Task: estimate the LDA result for a nanosheet of B2NSb (isotropic in-plane strain of +2.25%) (remark: without LO-TO splitting).
Answer: highest phonon wavenumber at q = 0 (without LO–TO splitting) 1114 1/cm

Q: What does r2SCAN+rVV10 give for Co(CH4N2S)2(SCN)2 (P-1, triclinic)?
A: The phonon free energy at 50 K is 176 meV per atom, the phonon free energy at 100 K is 174 meV per atom, the phonon free energy at 200 K is 165 meV per atom, the phonon free energy at 298 K is 152 meV per atom, the phonon free energy at 600 K is 85 meV per atom and the phonon free energy at 1000 K is -47 meV per atom.

Task: estimate the r2SCAN result for Ca2BiZrO6 (R3).
Answer: Pugh's ductility index (B/G) 2.18, longitudinal sound velocity 6.11 km s⁻¹, speed of sound (transverse waves) 3.26 km s⁻¹, average speed of sound 3.64 km s⁻¹, Debye temperature 449 K and lower limit of lattice thermal conductivity 1.2 W m-1 K-1

Task: estimate the r2SCAN + SOC result for C13H15O4P (P21).
Answer: r2SCAN band gap with spin-orbit coupling 3.13 eV

Task: estimate the r2SCAN result for CaSiTeO6 (P312, trigonal) (evaluated at temperature T = 600 K).
Answer: heat-carrier mean free path (median) 20 nm, median group velocity of heat-carrying phonons 3.7 km s⁻¹ and median relaxation time of heat-carrying phonons 4.8 ps

Task: estimate the r2SCAN result for Rb2Si2O5 (C2/c, monoclinic) (remark: has imaginary modes; without LO-TO splitting).
Answer: highest phonon wavenumber at q = 0 (without LO–TO splitting) 1164 1/cm

Task: estimate the r2SCAN+rVV10 result for the chalcopyrite MgGeP2(110)/tetragonal AgGaS2(110) interface, fit 2.
Answer: interface separation work (W_sep) 0.94 J/m^2, shortest interatomic distance across the interface 2.13 Å and interface dipole -0.23 eV

Task: estimate the r2SCAN result for VPt14Zn (P4/mmm, tetragonal).
Answer: volume 15 Å³ per atom